First-principles data

Formula, Space group, Theory, Result
LaIr2Al2, P4/nmm, r2SCAN, cell volume 188.9 Å³; number of atoms in the cell 10; volume per atom 18.89 Å³
fcc Co, -, PBE, volume of the unit cell (4 atoms) 43.58 Å³; volume per atom 10.90 Å³
VWRhAg, Pmmm, HSE06, cell volume (Z = 1) 58.20 Å³; volume per atom 14.55 Å³
AgCu2Al3, P-3m1, r²SCAN+SOC, conventional cell volume 84.51 Å³; number of atoms in the cell 6
CoNi3GeSi3, Pm, PBEsol, unit cell volume (8 atoms) 96.23 Å³
InGaO3, R3, PBEsol, cell volume (hexagonal axes) 348.0 Å³; number of atoms in the cell 30
Pb16Zr12Ti3RuO48, P1, r2SCAN, cell volume 1131 Å³; number of atoms in the cell 80; volume per atom 14.14 Å³
CaY2O4, Cmcm, PBEsol, cell volume V 387.6 Å³; number of formula units Z 4; volume per atom 13.84 Å³